Calculated properties

crystal	space group	method	remark	result
BaTl₂O₄	No. 62	DFT-r2SCAN	-	magnetic moment 0.00 μB/formula unit
Ge3C3Sb2	P3m1	r2SCAN+rVV10	-	magnetic moment 0.00 μB per formula unit
CaTa3ON5	Ama2	DFT-HSE06	-	magnetic moment 0.00 μB per formula unit
Ga₄GeO₇	No. 31	DFT-r2SCAN	-	total spin moment 0.00 μB/formula unit
MgMnAu2	Fm-3m	DFT-PBEsol	-	net moment 4.04 μB/formula unit
La2Ni2I	P-6m2	DFT-r2SCAN	-	M_tot per f.u. 0.00 μB
AgCa₂Sb	No. 225	r2SCAN+rVV10	-	magnetic moment 0.00 μB/formula unit
WB4	P63/mmc	DFT-PBEsol	-	magnetic moment per formula unit 0.00 μB
PtVSe₂Te₂	No. 8	vdW-DF-cx	another spin order may be lower	magnetic moment 0.93 μB per formula unit
BeICl	Cmmm	rev-vdW-DF2	-	total magnetic moment 0.00 μB per formula unit
Na3LaO3	Pm-3m	DFT-r2SCAN	-	net magnetic moment 0.00 μB per formula unit
InCo₃Sc₂	No. 194	WC	-	net moment 3.00 μB/formula unit
Pt₃Fe₅	No. 119	optPBE-vdW	another spin order may be lower	total magnetic moment 14.96 μB per formula unit
CuHf₄P₄	No. 187	DFT-r2SCAN	-	net magnetic moment 0.00 μB per formula unit
α-Mn₂O₃	No. 61	r2SCAN+U	-	total magnetic moment 8.0 μB per formula unit
TiYS₃	No. 14	DFT-r2SCAN	-	magnetic moment 0.00 μB per formula unit
V₂TiHfO₈	No. 6	revTPSS	another spin order may be lower	total magnetic moment 2.00 μB/formula unit
Cd₃Ca₂	No. 127	DFT-PBE	-	net magnetic moment 0.00 μB per formula unit
TlGeSe₃	No. 41	DFT-r2SCAN	-	M_tot per f.u. 0.00 μB
rhombohedral FeBiO₃	-	DSH	-	total spin moment per formula unit 0.00 μB
RuLi₂O₄	No. 7	DFT-r2SCAN	-	total magnetic moment 0.00 μB per formula unit
BeB₂	No. 216	r2SCAN+rVV10	-	total magnetic moment 0.00 μB per formula unit
Zn₃CuRhCa	No. 187	DFT-r2SCAN	-	magnetic moment per formula unit 0.00 μB
BiCaO₂Br	No. 107	DFT-r2SCAN	-	total magnetic moment 0.00 μB per formula unit